DFT results

Hg2GeSe4(001) with a diniobium carbide (011) overlayer
functional: r²SCAN+rVV10
shortest distance across: 2.56 Å
interface dipole: -0.79 eV

P3121 GeO2(10-11) on R-3m B(11-20)
functional: r²SCAN+rVV10
shortest distance across: 1.42 Å

Ba2OTe(001) with a pentatantalum trisilicide (211) overlayer
functional: r²SCAN+rVV10
shortest distance across: 2.84 Å
interface dipole: 1.84 eV

P63/mmc Cr2AlC(10-10) on Fm-3m PbS(100)
functional: r²SCAN+rVV10
shortest distance across: 2.20 Å

hexagonal gallium nitride (10-10) with a tantalum(100) overlayer
functional: r²SCAN+rVV10
shortest distance across: 2.11 Å
interface dipole: -0.108 eV

Bi2MoO6(120) with a PdCoO2(0001) overlayer
functional: r²SCAN+rVV10
shortest distance across: 1.98 Å
interface dipole: -0.329 eV

Fm-3m Pt(100) on Ia-3 In2O3(100)
functional: r²SCAN+rVV10
shortest distance across: 1.97 Å

I4/mcm Pt3Ge(101) on R-3c AlF3(0001)
functional: r²SCAN+rVV10
shortest distance across: 1.97 Å
interface dipole: -2.51 eV

Pa-3 RuSe2(100) on F-43m SiC(100)
functional: r²SCAN+rVV10
shortest distance across: 1.96 Å
interface dipole: -1.42 eV

Bi12GeO20(100) with a zinc thioaluminate (100) overlayer
functional: r²SCAN+rVV10
shortest distance across: 1.76 Å

I-42d MgGeP2(101) on I-42d AgGaSe2(101), fit 3
functional: r²SCAN+rVV10
shortest distance across: 2.28 Å

zirconium diselenide (0001) with a LaGa2(0001) overlayer
functional: r²SCAN+rVV10
shortest distance across: 2.83 Å
interface dipole: -1.95 eV

Fd-3m Si(111) on Fm-3m K2O(111)
functional: r²SCAN+rVV10
shortest distance across: 3.34 Å

P63/mmc Zn(0001) on P21/m V2O5(001)
functional: r²SCAN+rVV10
shortest distance across: 1.95 Å
interface dipole: -2.80 eV

hexaindium heptasulfide (001) with a Sc5Ge3(10-11) overlayer
functional: r²SCAN+rVV10
shortest distance across: 2.44 Å
interface dipole: -1.47 eV

Fm-3m Ni(110) on P63mc CdS(11-20)
functional: r²SCAN+rVV10
shortest distance across: 2.23 Å
interface dipole: 0.03 eV

magnesium sulfide (100) with a Ti3O(0001) overlayer
functional: r²SCAN+rVV10
shortest distance across: 2.63 Å
interface dipole: 2.46 eV

Ca3VN3(001) with a SrHg(110) overlayer
functional: r²SCAN+rVV10
shortest distance across: 2.62 Å
interface dipole: 0.18 eV

Im-3m Mo(110) on F-43m GaP(110)
functional: r²SCAN+rVV10
shortest distance across: 2.39 Å
interface dipole: 0.20 eV

P63/mcm Ti5Si3(10-10) on Fm-3m GeTe(110)
functional: r²SCAN+rVV10
shortest distance across: 2.36 Å
interface dipole: -0.93 eV

tellurium dioxide (100) with a Pd7Se4(010) overlayer
functional: r²SCAN+rVV10
shortest distance across: 2.16 Å

Cu2CdSiTe4(001) with a Ti2GaN(10-11) overlayer
functional: r²SCAN+rVV10
shortest distance across: 2.51 Å
interface dipole: -0.31 eV

germanium(100) with a tetragonal barium titanate (100) overlayer
functional: r²SCAN+rVV10
shortest distance across: 1.97 Å
interface dipole: -0.349 eV

tin monoxide (001) with an iridium(100) overlayer
functional: r²SCAN+rVV10
shortest distance across: 2.83 Å
interface dipole: 1.37 eV

Pnma PtGe(011) on C2/c Ta2O5(100)
functional: r²SCAN+rVV10
shortest distance across: 1.88 Å
interface dipole: 0.201 eV

boron arsenide (110) with a TmAu(110) overlayer
functional: r²SCAN+rVV10
shortest distance across: 2.64 Å
interface dipole: -1.64 eV

barium hydride chloride (001) with an Ag3Sn(001) overlayer
functional: r²SCAN+rVV10
shortest distance across: 2.87 Å
interface dipole: 0.14 eV

aluminum antimonide (111)B with a gold(111) overlayer
functional: r²SCAN+rVV10
shortest distance across: 2.47 Å
interface dipole: -0.0276 eV

MgRh2O4(110) with a chromium disilicide (10-10) overlayer
functional: r²SCAN+rVV10
shortest distance across: 1.69 Å

BaCu2S2(100) with a TaRu(111) overlayer
functional: r²SCAN+rVV10
shortest distance across: 2.34 Å
interface dipole: 0.348 eV

niobium phosphide (001) with a NiMnSb(100) overlayer
functional: r²SCAN+rVV10
shortest distance across: 2.25 Å

nickel ditelluride (0001) with a platinum manganese (001) overlayer
functional: r²SCAN+rVV10
shortest distance across: 2.59 Å